1. Cs2Rb2BaSrTh2O8 (Pma2): r2SCAN total magnetic moment 0.00 μB per formula unit
2. YFe<sub>2</sub>ZnP<sub>3</sub> (Cmcm, no. 63): PBE total magnetic moment 0.00 μB per formula unit
3. Co<sub>3</sub>NiCu<sub>3</sub> (R3m, no. 160): r2SCAN (remark: another spin order may be lower) total magnetic moment 6.13 μB per formula unit
4. MnFeS2 (Pccm): r2SCAN total magnetic moment 0.00 μB per formula unit
5. HfZr<sub>3</sub>OBr<sub>4</sub> (R3m, no. 160): r2SCAN+rVV10 total magnetic moment 0.00 μB per formula unit
6. cobalt dioxide (Pa-3, no. 205): r2SCAN+U total magnetic moment 0.00 μB per formula unit
7. CuNi2S4 (Fd-3m): r2SCAN total magnetic moment 1.00 μB per formula unit
8. Fe5Zn3 (Cmmm): r2SCAN total magnetic moment 12.89 μB per formula unit
9. Ru3Co (Pmm2): PBE total magnetic moment 0.38 μB per formula unit
10. Hf6Ta3Sn4C6 (R-3m): r2SCAN total magnetic moment 0.00 μB per formula unit
11. Li<sub>3</sub>CuNb<sub>8</sub>O<sub>22</sub> (P1, no. 1): r2SCANh total magnetic moment 0.00 μB per formula unit
12. TiGaSi (Cmcm, no. 63): r2SCAN total magnetic moment 0.00 μB per formula unit